Computed values

t-Se | PW91 | cell volume: 85.84 Å³ | number of atoms in the cell: 3 | volume per atom: 28.61 Å³
Ba₅Sc₂Ru₂O₁₃ [Cmcm, orthorhombic] | DFT (r2SCAN) | conventional cell volume (88 atoms): 1253 Å³
BaZn [Pm-3m, cubic] | AM05 | volume of the unit cell (Z = 1): 64.31 Å³
ordered Sn₀.₅Ge₀.₅N [R-3m, rhombohedral] | PET-OMat-S (machine-learned potential) | unit-cell volume (hexagonal axes, 12 atoms): 151.5 Å³ | volume per atom: 12.63 Å³
TaFe2In [Fm-3m] | MACE-MPA-0 (machine-learned potential) | conventional cell volume: 236.1 Å³ | number of atoms in the cell: 16
Pd₆AlPb [Amm2, orthorhombic] | PET-OMat-S (machine-learned potential) | unit cell volume: 776.0 Å³ | number of formula units Z: 6
ScTi₉N₁₀ [P-1, triclinic] | DFT (r2SCAN) | volume of the conventional unit cell: 192.8 Å³ | number of atoms in the cell: 20
TaTi₂PdSi₄ [Pmmm, orthorhombic] | PET-OMAD-S (machine-learned potential) | unit cell volume: 115.8 Å³ | number of formula units Z: 1
Ti₄Cu₃Hg [I4/mmm, tetragonal] | MACE-MPA-0 (machine-learned potential) | unit cell volume (16 atoms): 249.2 Å³
B1 NaI | BLYP | cell volume V (Z = 4): 295.8 Å³
CaMg₂NiGe₃ [C2/m, monoclinic] | DFT (r2SCAN) | unit cell volume (28 atoms): 527.0 Å³
TaWSi₂C₄ [P3m1, trigonal] | DFT-PBEsol | volume of the unit cell (8 atoms): 93.96 Å³
CuPt-ordered GaAlAs2 [R3m] | GFN1-xTB (tight binding) | unit cell volume (hexagonal axes): 273.8 Å³ | number of atoms in the cell: 12
NaCl-type LuS | PBE+D3(BJ) | volume of the unit cell: 150.0 Å³ | number of atoms in the cell: 8 | volume per atom: 18.75 Å³
BaMg₃Zn [P6₃/mmc, hexagonal] | DFT (r2SCAN) | unit-cell volume: 278.0 Å³ | number of formula units Z: 2
Al₂AsP [P-4m2, tetragonal] | r2SCAN+D3(BJ) | unit cell volume: 85.41 Å³ | number of formula units Z: 1
LiAgF₂ [R-3m, rhombohedral] | hybrid DFT (HSE06) | unit-cell volume (hexagonal axes, Z = 3): 148.9 Å³
MnCo₂Ga₄ [R-3m, rhombohedral] | DFT (r2SCAN) | volume of the conventional unit cell (hexagonal axes): 279.5 Å³ | number of atoms in the cell: 21
ordered As₂SSeBr₁.₅Cl₀.₅ [Pm, monoclinic] | MACE-MPA-0+D3(BJ) (machine-learned potential) | unit-cell volume: 318.1 Å³ | number of atoms in the cell: 12 | volume per atom: 26.51 Å³
CaSn₄S₅ [Immm, orthorhombic] | DFT-PBEsol | cell volume V: 472.4 Å³ | number of atoms in the cell: 20
B-type Y₂O₃ | SevenNet-0+D3(BJ) (machine-learned potential) | unit cell volume: 415.5 Å³ | number of formula units Z: 6 | volume per atom: 13.85 Å³
HgBe3S3Se [R3m] | vdW-DF2 | unit cell volume (hexagonal axes): 453.4 Å³ | number of formula units Z: 3 | volume per atom: 18.89 Å³
ordered Sb₂S₁.₅Te₁.₅ [C2/m, monoclinic] | DFT (LDA) | volume of the conventional unit cell: 540.5 Å³ | number of atoms in the cell: 20
Li₃FeO₄ [C2/m, monoclinic] | r2SCAN+U | conventional cell volume (Z = 2): 130.1 Å³ | volume per atom: 8.130 Å³
ordered Hf₀.₄Zr₀.₂Ti₀.₄N [Imm2, orthorhombic] | DFT-PBE | unit cell volume (20 atoms): 220.7 Å³
GdCoPb₂Si [Fmm2, orthorhombic] | DFT-PBEsol | unit cell volume: 432.4 Å³ | number of formula units Z: 4
YFeO₄ [I4₁/amd, tetragonal] | DFT-PBE | cell volume (Z = 4): 322.8 Å³
Na₂ThF₆ [P321, trigonal] | DFT (r2SCAN) | cell volume: 117.5 Å³ | number of formula units Z: 1
Sr₂Ti₂Sb₂OF₂ [I4/mmm, tetragonal] | DFT-PBE | volume of the unit cell (18 atoms): 360.0 Å³
ordered Si₀.₆₂₅Ge₀.₃₇₅ [P-43m, cubic] | GFN1-xTB (tight binding) | volume of the conventional unit cell (8 atoms): 182.7 Å³ | volume per atom: 22.83 Å³
SrNi [P6₃/mmc, hexagonal] | hybrid DFT (HSE06) | conventional cell volume (4 atoms): 100.5 Å³ | volume per atom: 25.14 Å³
Nb₃PbO₆ [P6₃22, hexagonal] | DFT-PBEsol | volume of the conventional unit cell (Z = 2): 284.1 Å³ | volume per atom: 14.21 Å³